Simulation summary

When tetragonal FeRuCaGe2 (I-4m2, tetragonal) is calculated with LDA, the cell volume (10 atoms) is 163.9 Å³. We ran HSE06 on Cu3TaS4 (I-42m) and found that its cell volume is 308.2 Å³, its number of atoms in the cell is 16 and its volume per atom is 19.26 Å³. When CaLa2Sb2 (P4/mbm) is calculated with r2SCAN+rVV10, the conventional cell volume (10 atoms) is 321.9 Å³. When trigonal Mo2NbSi3C6 (P3m1, trigonal) is calculated with PBEsol, the unit cell volume is 139.6 Å³ and the number of formula units Z is 1. When tetragonal NiCoPd2Ge2 (P-4m2, tetragonal) is calculated with r2SCAN, the cell volume (6 atoms) is 80.73 Å³. We ran r2SCAN+rVV10 on monoclinic CuLaTeSe (P21/c, monoclinic) and found that its unit cell volume is 395.8 Å³ and its number of formula units Z is 4. We ran GFN1-xTB (tight binding) on orthorhombic Ru3NbO8 (Cmmm, orthorhombic) and found that its unit cell volume is 256.5 Å³ and its number of atoms in the cell is 24. When monoclinic C2H5F6N2Bi (P21/c, monoclinic) is calculated with r2SCAN+D4, the unit cell volume (Z = 4) is 718.8 Å³ and the volume per atom is 11.23 Å³. We ran WC on rhombohedral Ba2SSe (R3m, rhombohedral) and found that its unit cell volume (hexagonal axes, 12 atoms) is 403.0 Å³. When MnCoRuSn (Pmmm) is calculated with PBEsol, the volume of the unit cell is 55.53 Å³, the number of formula units Z is 1 and the volume per atom is 13.88 Å³. We ran PBEsol on CO2 (I-42d) and found that its unit cell volume is 91.68 Å³ and its number of atoms in the cell is 12. When K4CdAs2 (R-3m) is calculated with WC, the unit-cell volume (hexagonal axes) is 790.6 Å³ and the number of atoms in the cell is 21. When tetragonal AlGaMg6 (P4/mmm, tetragonal) is calculated with PBEsol, the cell volume V is 162.7 Å³ and the number of atoms in the cell is 8. We ran PBE+U on tetragonal MnRuPb2O6 (I4/m, tetragonal) and found that its volume of the unit cell (20 atoms) is 255.0 Å³. We ran r2SCAN+U+rVV10 on monoclinic Fe2(OH)2F4·3H2O (C2, monoclinic) and found that its conventional cell volume (38 atoms) is 340.9 Å³ and its volume per atom is 8.970 Å³. When monoclinic BiSb3Te6 (P21/m, monoclinic) is calculated with r2SCAN+rVV10, the unit cell volume (Z = 2) is 681.6 Å³ and the volume per atom is 34.08 Å³.